Calculated properties

Sr2CaBN3 (P4/mmm), missing N atom, crystallographic site 1a located at 0, 0, 0 | r2SCAN with HSE06 band edges (remark: further charges may be stable) | zero-phonon line energy E_ZPL for capture of a hole by the defect with charge +1 1.32 eV | reorganisation energy λ for hole capture by a centre of charge +1 0.48 eV | average vibrational quantum for hole capture by a center of charge +1 41 meV | lower bound on the HR factor for hole capture at charge +1 11.6 | classical barrier height Eb for nonradiative h⁺ capture at q = +1 0.37 eV | emission peak energy for radiative hole capture in charge state +1 0.84 eV
CsOH·3H2O (P21/c), missing Cs atom | r2SCAN+rVV10 with HSE06 band edges (remark: further charges may be stable) | zero-phonon line for electron capture in charge state 0 4.12 eV | lattice relaxation energy for electron capture by the 0 charge state 2.32 eV | mean phonon energy Eph for capture of an electron by the 0 charge state 122 meV | configuration-coordinate crossing-point barrier for electron capture by the 0 charge state 0.35 eV | luminescence peak if a centre of charge 0 captures an electron radiatively 1.80 eV | full width at half maximum of the emission band at room temperature for electron capture at charge 0 1.26 eV
PbTi2O6 (C2/m), Ti on Pb's site | r2SCAN with HSE06 band edges (remark: further charges may be stable) | zero-phonon line for electron capture in charge state +1 1.30 eV | configuration-coordinate crossing-point barrier for electron capture by the +1 charge state 0.00 eV
wurtzite beryllium oxide (P63mc), N at the O position | r2SCAN with HSE06 band edges | zero-phonon line for electron capture in charge state 0 6.74 eV | mean phonon energy Eph for capture of an electron by the 0 charge state 108 meV | luminescence peak if a centre of charge 0 captures an electron radiatively 5.28 eV
NdMoO4Br (P-1), Mg at the Nd position, Wyckoff position 2i (0.14, 0.13, 0.73) | r2SCAN with HSE06 band edges (remark: further charges may be stable) | zero-phonon line for electron capture in charge state 0 1.57 eV | lattice relaxation energy for electron capture by the 0 charge state 1.16 eV | mean phonon energy Eph for capture of an electron by the 0 charge state 26 meV | lower-bound Huang-Rhys factor for capture of an electron by the defect with charge 0 43.6 | configuration-coordinate crossing-point barrier for electron capture by the 0 charge state 0.04 eV
Bi2Pt2O7 (Fd-3m), Mn on Pt's site | r2SCAN with HSE06 band edges (remark: further charges may be stable) | zero-phonon line energy E_ZPL for capture of a hole by the defect with charge -1 1.19 eV
PtIn6Ge2O9 (Fm-3m), interstitial O | r2SCAN with HSE06 band edges | zero-phonon line energy E_ZPL for capture of a hole by the defect with charge -1 1.59 eV | reorganisation energy λ for hole capture by a centre of charge -1 0.79 eV | average vibrational quantum for hole capture by a center of charge -1 30 meV | lower bound on the HR factor for hole capture at charge -1 26.0 | classical barrier height Eb for nonradiative h⁺ capture at q = -1 0.20 eV | emission peak energy for radiative hole capture in charge state -1 0.80 eV
C3H4BN2Cl3 (P-1), missing C atom, Wyckoff position 2i (0.3, 0.74, 0.8) | r2SCAN+rVV10 with HSE06 band edges | zero-phonon line energy E_ZPL for capture of a hole by the defect with charge -1 3.51 eV | reorganisation energy λ for hole capture by a centre of charge -1 0.69 eV | emission peak energy for radiative hole capture in charge state -1 2.81 eV | photoluminescence linewidth at room temperature for recombination of a valence-band hole with the defect in charge state -1 0.73 eV
ordered Mg0.75Zn0.25Se (P-43m), Li at the Mg position | r2SCAN+rVV10 with HSE06 band edges (remark: further charges may be stable) | zero-phonon line for electron capture in charge state 0 2.36 eV | lattice relaxation energy for electron capture by the 0 charge state 0.65 eV | mean phonon energy Eph for capture of an electron by the 0 charge state 26 meV | lower-bound Huang-Rhys factor for capture of an electron by the defect with charge 0 24.9 | configuration-coordinate crossing-point barrier for electron capture by the 0 charge state 1.11 eV | luminescence peak if a centre of charge 0 captures an electron radiatively 1.71 eV
Cd2ZnO3 (Imm2), missing Zn atom | r2SCAN with HSE06 band edges (remark: further charges may be stable) | zero-phonon line energy E_ZPL for capture of a hole by the defect with charge +1 0.63 eV | reorganisation energy λ for hole capture by a centre of charge +1 0.73 eV
BiCuW2O8 (P-1), Bi-on-Cu antisite | r2SCAN with HSE06 band edges (remark: further charges may be stable) | zero-phonon line energy E_ZPL for capture of a hole by the defect with charge +1 1.65 eV | reorganisation energy λ for hole capture by a centre of charge +1 0.63 eV | average vibrational quantum for hole capture by a center of charge +1 68 meV | classical barrier height Eb for nonradiative h⁺ capture at q = +1 0.42 eV | emission peak energy for radiative hole capture in charge state +1 1.02 eV | photoluminescence linewidth at room temperature for recombination of a valence-band hole with the defect in charge state +1 0.52 eV
ordered Mg0.4Cd0.6Se (I-4m2), Li at the Cd position, on the 4e position, fractional coordinates 0, 0, 0.2 | r2SCAN+rVV10 with HSE06 band edges (remark: further charges may be stable) | zero-phonon line for electron capture in charge state 0 1.83 eV | lattice relaxation energy for electron capture by the 0 charge state 0.49 eV | mean phonon energy Eph for capture of an electron by the 0 charge state 21 meV | lower-bound Huang-Rhys factor for capture of an electron by the defect with charge 0 22.7 | configuration-coordinate crossing-point barrier for electron capture by the 0 charge state 0.93 eV | luminescence peak if a centre of charge 0 captures an electron radiatively 1.34 eV
Mg4Nb2O9 (P-3c1), O vacancy, site 6f at 0.29 0 0.25 | r2SCAN with HSE06 band edges (remark: further charges may be stable) | zero-phonon line energy E_ZPL for capture of a hole by the defect with charge +1 3.13 eV | reorganisation energy λ for hole capture by a centre of charge +1 1.19 eV | average vibrational quantum for hole capture by a center of charge +1 60 meV | lower bound on the HR factor for hole capture at charge +1 19.6 | classical barrier height Eb for nonradiative h⁺ capture at q = +1 0.80 eV | emission peak energy for radiative hole capture in charge state +1 1.95 eV
orthorhombic yttrium tungstate, Zr at the Y position | r2SCAN with HSE06 band edges | zero-phonon line energy E_ZPL for capture of a hole by the defect with charge 0 5.08 eV | reorganisation energy λ for hole capture by a centre of charge 0 0.44 eV | average vibrational quantum for hole capture by a center of charge 0 98 meV | lower bound on the HR factor for hole capture at charge 0 4.5 | classical barrier height Eb for nonradiative h⁺ capture at q = 0 12.25 eV | emission peak energy for radiative hole capture in charge state 0 4.64 eV
2H delafossite silver cobalt oxide, Ni at the Co position | r2SCAN with HSE06 band edges | zero-phonon line for electron capture in charge state +1 1.43 eV | lattice relaxation energy for electron capture by the +1 charge state 0.23 eV | mean phonon energy Eph for capture of an electron by the +1 charge state 65 meV | lower-bound Huang-Rhys factor for capture of an electron by the defect with charge +1 3.5 | configuration-coordinate crossing-point barrier for electron capture by the +1 charge state 1.60 eV | luminescence peak if a centre of charge +1 captures an electron radiatively 1.20 eV
alpha-beryllium iodide, O at the I position | r2SCAN+rVV10 with HSE06 band edges (remark: further charges may be stable) | zero-phonon line for electron capture in charge state 0 2.92 eV | lattice relaxation energy for electron capture by the 0 charge state 0.97 eV | mean phonon energy Eph for capture of an electron by the 0 charge state 49 meV | lower-bound Huang-Rhys factor for capture of an electron by the defect with charge 0 19.9 | configuration-coordinate crossing-point barrier for electron capture by the 0 charge state 0.98 eV | luminescence peak if a centre of charge 0 captures an electron radiatively 1.95 eV